DFT results

Formula & Symmetry & Method & Reuss bulk modulus K_R at 300 K (r2SCAN) [GPa] \\
\hline
YRuO4 & P21/c & r2SCAN, Reuss's bound at 300 K & 161.3 \\